First-principles data

Formula  Symmetry  Functional  Result
thiourea (CH₄N₂S) phase VI  -  PET-OMat-S+D3(BJ) (machine-learned potential)  unit cell volume (96 atoms) 992.3 Å³
ZrCoNi₆  P4/mmm  LDA  conventional cell volume 89.40 Å³; number of formula units Z 1
CuAg2Al  I4/mmm  TM  conventional cell volume 118.8 Å³; number of formula units Z 2; volume per atom 14.85 Å³
Mo₃WSe₈  Imm2  rev-vdW-DF2  cell volume V 492.6 Å³; number of formula units Z 2